Simulation summary

Crystal, Symmetry, Method, Result
wurtzite AlN, P63mc, GGA-PBEsol, conventional cell volume 41.90 Å³; number of atoms in the cell 4
Pb3GeSn2, Cm, DFT-LDA, conventional cell volume 396.3 Å³; number of formula units Z 2; volume per atom 33.03 Å³
Re₂Hg₃O₈S₂, C2/c, HSE06 hybrid DFT, conventional cell volume 1234 Å³; number of atoms in the cell 60
SnAs₂Te₄, I4̄m2, r2SCAN meta-GGA, conventional cell volume (Z = 2) 420.6 Å³; volume per atom 30.04 Å³
Nb₂GeS, Imm2, GGA-PBEsol, conventional cell volume 129.1 Å³; number of formula units Z 2; volume per atom 16.14 Å³
LaPd2, Fd-3m, SevenNet-0 (machine-learned potential), conventional cell volume 483.1 Å³; number of formula units Z 8
Sn₂AuPdCa, P4/nmm, r2SCAN meta-GGA, conventional cell volume (Z = 2) 230.9 Å³; volume per atom 23.09 Å³
In₃Lu₃Te₂Se₄, P1, r2SCAN meta-GGA, conventional cell volume 364.7 Å³; number of formula units Z 1
LuCl₂, P6₃/mmc, r²SCAN+D4, conventional cell volume 146.0 Å³; number of formula units Z 2
SiSn, P3m1, GFN1-xTB (tight binding), conventional cell volume 216.6 Å³; number of formula units Z 4; volume per atom 27.07 Å³
Pt₃TaSSe₇, P3m1, DFT-LDA, conventional cell volume 242.2 Å³; number of atoms in the cell 12; volume per atom 20.18 Å³
LaV3O6, C2/m, HSE06 hybrid DFT, conventional cell volume 256.2 Å³; number of formula units Z 2; volume per atom 12.81 Å³
BeO, Pm3̄n, GGA-PBEsol, conventional cell volume 100.8 Å³; number of formula units Z 6
ZrHfPbBaO₆, Pmmm, MACE-MPA-0+D3(BJ) (machine-learned potential), conventional cell volume (Z = 1) 146.6 Å³
V₃SrO₇, Pmmn, PBE+U, conventional cell volume 322.3 Å³; number of formula units Z 2; volume per atom 14.65 Å³
BiInCa₂Sr₂, Pmm2, r2SCAN meta-GGA, conventional cell volume (6 atoms) 224.8 Å³
tetragonal SnBaF₄, -, r²SCAN+rVV10, conventional cell volume 200.8 Å³; number of atoms in the cell 12; volume per atom 16.73 Å³
Mg6SbP2, Immm, r2SCAN meta-GGA, conventional cell volume 411.1 Å³; number of atoms in the cell 18; volume per atom 22.84 Å³
AgAu₅Sb, P4/mmm, PET-OMat-S (machine-learned potential), conventional cell volume 141.5 Å³; number of formula units Z 1
Al₃GaP₃Sb, Pmm2, optB88-vdW, conventional cell volume 183.9 Å³; number of atoms in the cell 8
In₂NaAgSe₄, I4̄2m, PET-OMat-S (machine-learned potential), conventional cell volume (Z = 2) 482.2 Å³
HgNa₂I₄, I4̄2m, r²SCAN+rVV10, conventional cell volume (14 atoms) 561.8 Å³
InSr₂Ba, P4mm, PET-OMat-S (machine-learned potential), conventional cell volume 187.6 Å³; number of atoms in the cell 4; volume per atom 46.90 Å³
BiBa₂ScO₆, P4/mmm, GGA-PBEsol, conventional cell volume (10 atoms) 147.9 Å³
In5As2Sb3, Cm, GGA-PBEsol, conventional cell volume 638.6 Å³; number of formula units Z 2
Zn5S4Te, R3m, SevenNet-0+D3(BJ) (machine-learned potential), conventional cell volume (hexagonal axes) 633.8 Å³; number of formula units Z 3
TiZrGe₂, R3̄m, r2SCAN meta-GGA, conventional cell volume (hexagonal axes) 226.4 Å³; number of formula units Z 3
stannite-type HgCu₂GeS₄, -, GGA-PBEsol, conventional cell volume 311.2 Å³; number of atoms in the cell 16
KRbAg2ZrTe4, P2, SG4, conventional cell volume (Z = 1) 297.0 Å³
beta-quartz BeF₂, -, r2SCAN meta-GGA, conventional cell volume 109.1 Å³; number of formula units Z 3; volume per atom 12.12 Å³
AuCsGeSe₃, C2/m, HSEsol, conventional cell volume (Z = 4) 775.2 Å³
Sc3AlN4, R-3m, GGA-PBEsol, conventional cell volume (hexagonal axes) 250.5 Å³; number of formula units Z 3